{"formula": "MnFeAl₂", "sg": "P4/mmm", "xc": "DFT-LDA", "remark": "other calculations of this phase find no net moment", "net magnetic moment per formula unit [μB]": 2.33}
{"formula": "MnGeF₆", "sg": "R3̄", "xc": "r²SCAN", "net magnetic moment [μB/formula unit]": 0.00}
{"formula": "calcium scandate (CaSc₂O₄)", "sg": "Pnma", "xc": "HSE", "net magnetic moment [μB/formula unit]": 0.00}
{"formula": "CrGa", "sg": "P21", "xc": "GGA-PBEsol", "remark": "doubtful: it relaxed to a cell whose proportions differ from the given one's by over 8%", "net magnetic moment [μB per formula unit]": 0.00}
{"formula": "Ni₈Si₂P", "sg": "C2/m", "xc": "r²SCAN", "magnetic moment per formula unit [μB]": 0.00}
{"formula": "bismuth tantalate (BiTaO₄)", "sg": "Pnna", "xc": "r²SCANh", "total spin moment [μB per formula unit]": 0.00}
{"formula": "Sr₃MoTe₅", "sg": "Pma2", "xc": "r²SCAN", "total spin moment [μB/formula unit]": 0.00}
{"formula": "L10 FeNi", "sg": "P4/mmm", "xc": "GGA-PBEsol", "net moment per formula unit [μB]": 3.15}
{"formula": "Ba₃B₂Se₆", "sg": "C2/c", "xc": "r²SCAN+rVV10", "total magnetic moment per formula unit [μB]": 0.00}
{"formula": "FePt3Cd2", "sg": "P4/mmm", "xc": "HSE", "remark": "another spin order may be lower", "net moment per formula unit [μB]": 4.05}
{"formula": "MgMn₂Pd₃", "sg": "Pmmm", "xc": "r²SCAN", "net moment per formula unit [μB]": 0.00}
{"formula": "Ta₁₁Al₄", "sg": "P2/m", "xc": "r²SCAN", "magnetic moment [μB per formula unit]": 0.00}
{"formula": "AgFe₃Se₅", "sg": "P1", "xc": "HSE", "magnetic moment [μB per formula unit]": 0.00}
{"formula": "NaMn₂AsS", "sg": "P2/m", "xc": "r²SCAN", "magnetic moment [μB per formula unit]": 0.00}
{"formula": "K2CoPt2S4", "sg": "C2/m", "xc": "r²SCAN", "remark": "the magnetic order is undecided", "magnetic moment [μB/formula unit]": 0.00}
{"formula": "Cs₅AuSn₄", "sg": "I4̄", "xc": "r²SCAN", "net moment per formula unit [μB]": 0.00}
{"formula": "CuWF₈", "sg": "P1̄", "xc": "r²SCAN+rVV10", "magnetic moment [μB/formula unit]": 0.00}
{"formula": "IrPt₄Cu₉Ga₂", "sg": "Cmmm", "xc": "r²SCAN+rVV10", "magnetic moment [μB/formula unit]": 0.00}
{"formula": "Fe₂Co₅Ni", "sg": "I4/mmm", "xc": "BEEF-vdW", "total magnetic moment [μB per formula unit]": 14.10}
{"formula": "FeNi₂Ge", "sg": "P4/mmm", "xc": "LDA (VWN)", "remark": "not the ground state", "net magnetic moment [μB/formula unit]": 2.27}
{"formula": "SmAsS", "sg": "Pnma", "xc": "GGA-PBE", "remark": "4f moments left out", "net magnetic moment per formula unit [μB]": 0.00}
{"formula": "Na5MnO4", "sg": "Pmn21", "xc": "r²SCAN+U", "magnetic moment [μB/formula unit]": 0.00}
{"formula": "Rh₆AuIn₅", "sg": "Cmmm", "xc": "r²SCAN", "total spin moment [μB/formula unit]": 0.00}
{"formula": "Ag₅V₁₂O₃₂", "sg": "Cm", "xc": "r²SCAN", "remark": "the magnetic order is undecided", "total spin moment [μB per formula unit]": 1.00}